DFT results

formula  symmetry  case  functional  remark  result
wurtzite AlN  P63mc  Sc on Al's site next to Zr on Al's site  DFT (r2SCAN)  -  ΔE relative to the closest pair (lowest found, q = +1, d = 4.37 Å) 0.00 eV
diamond-cubic Ge  Fd-3m  Al on Ge's site next to S on Ge's site  DFT (r2SCAN)  -  ΔE relative to the closest pair (lowest found, q = +1, d = 4.01 Å) 0.70 eV; ΔE relative to the closest pair (lowest found, q = +1, d = 4.71 Å) 0.78 eV; ΔE relative to the closest pair (lowest found, q = +1, d = 5.68 Å) 0.82 eV
GaN  -  vacancy–beryllium defect pair (V(Ga)–Be(Ga))  DFT (r2SCAN)  Be_Ga–v_Ga(-4) may not be converged; Be_Ga–v_Ga can rearrange into a lower defect  ΔE relative to the closest pair (lowest found, q = -4, d = 4.5 Å) -0.43 eV
β-Ga2O3  -  chlorine–calcium defect pair (Cl(O)–Ca(Ga))  DFT (r2SCAN)  -  ΔE relative to the closest pair (lowest found, q = 0, d = 3.53 Å) 0.03 eV; ΔE relative to the closest pair (lowest found, q = 0, d = 3.65 Å) 0.03 eV; ΔE relative to the closest pair (lowest found, q = 0, d = 4.4 Å) 0.35 eV
m-ZrO2  -  nitrogen–fluorine defect pair (N(O)–F(O))  DFT (r2SCAN)  -  ΔE relative to the closest pair (lowest found, q = 0, d = 4.75 Å) 0.16 eV; ΔE relative to the closest pair (lowest found, q = 0, d = 4.85 Å) 0.18 eV
ZnTe  -  phosphorus–aluminum defect pair (P(Te)–Al(Zn))  DFT (r2SCAN)  -  ΔE relative to the closest pair (lowest found, q = 0, d = 5.07 Å) 0.28 eV
2H-MoS2  P63/mmc  phosphorus–oxygen defect pair (P(S)–O(S))  DFT (r2SCAN)  -  ΔE relative to the closest pair (lowest found, q = -1, d = 4.44 Å) -0.06 eV; ΔE relative to the closest pair (lowest found, q = -1, d = 4.77 Å) -0.01 eV
CdTe  -  phosphorus–sodium defect pair (P(Te)–Na(Cd))  DFT (r2SCAN)  -  ΔE relative to the closest pair (lowest found, q = -2, d = 5.44 Å) -0.41 eV
sapphire (Al2O3)  -  silicon–silicon defect pair (Si(Al)–Si(Al))  DFT (r2SCAN)  -  ΔE relative to the closest pair (lowest found, q = +2, d = 3.85 Å) -0.11 eV
Si  -  phosphorus–arsenic defect pair (P(Si)–As(Si))  DFT (r2SCAN)  -  ΔE relative to the closest pair (lowest found, q = +2, d = 3.85 Å) -0.46 eV; ΔE relative to the closest pair (lowest found, q = +2, d = 4.52 Å) -0.52 eV; ΔE relative to the closest pair (lowest found, q = +2, d = 5.45 Å) -0.56 eV